* orthorhombic Cd5SSe2Te2 (Imm2): r²SCAN cell volume (20 atoms) 611.4 Å³
* orthorhombic Ag3Cu3SnP (Pmm2): PBEsol cell volume (Z = 1) 121.9 Å³, volume per atom 15.24 Å³
* ZrNbN2 (Pmmn): LDA cell volume (Z = 2) 86.54 Å³
* Fe2OF4 (Ima2): r²SCAN+U cell volume 390.6 Å³, number of formula units Z 4
* rhombohedral Sn4ZnSeTe4 (R3m): PBEsol cell volume (hexagonal axes) 853.0 Å³, number of atoms in the cell 30
* tetragonal CaCdO2 (P4/mmm): r²SCAN cell volume (Z = 1) 53.42 Å³
* Li2Sr4Si4ON8 (P4/mnc): r²SCAN cell volume 483.7 Å³, number of formula units Z 2
* monoclinic KMo2O2F9 (P2/c): r²SCAN+rVV10 cell volume 384.4 Å³, number of atoms in the cell 28
* rock-salt InSe (Fm-3m): PBEsol cell volume 196.3 Å³, number of formula units Z 4
* rutile tungsten(IV) oxide (P42/mnm): PBEsol cell volume 65.97 Å³, number of formula units Z 2
* LiPbH3 (Pm-3m): PET-MAD-S 1.6 (machine-learned potential) cell volume (5 atoms) 52.87 Å³
* CdZnTe2 (Fdd2): PET-OMat-S (machine-learned potential) cell volume (32 atoms) 1048 Å³, volume per atom 32.76 Å³
* tetragonal γ-lithium metaaluminate: vdW-DF3-opt2 cell volume 168.2 Å³, number of formula units Z 4
* SrRh2Sn2 (I4/mmm): r²SCAN cell volume (Z = 2) 226.9 Å³
* monoclinic IrAs3O9 (C2/c): r²SCAN cell volume 720.7 Å³, number of atoms in the cell 52, volume per atom 13.86 Å³
* K2Ni(SO4)2·6H2O (P21/c): r²SCAN+U cell volume 640.5 Å³, number of formula units Z 2
* monoclinic Mg5S3Se2 (Cm): BLYP cell volume 517.0 Å³, number of atoms in the cell 20, volume per atom 25.85 Å³
* β-germanium disulphide (P21/c): PBE (remark: it relaxed far from the starting structure) cell volume (48 atoms) 1525 Å³, volume per atom 31.77 Å³
* Nb3Ga2C (P4132): r²SCAN cell volume 351.6 Å³, number of atoms in the cell 24
* orthorhombic HInO2 (Pmn21): r²SCAN cell volume (8 atoms) 80.28 Å³
* monoclinic AgGa4Al5 (C2/m): r²SCAN cell volume 330.4 Å³, number of formula units Z 2
* orthorhombic InGaP2 (Pmn21): r²SCAN cell volume (8 atoms) 182.9 Å³
* triclinic BPSO3 (P1): PBEsol cell volume (6 atoms) 77.02 Å³, volume per atom 12.84 Å³
* tetragonal Zr2Fe (I4/mcm): MACE-MPA-0 (machine-learned potential) cell volume (12 atoms) 222.5 Å³, volume per atom 18.54 Å³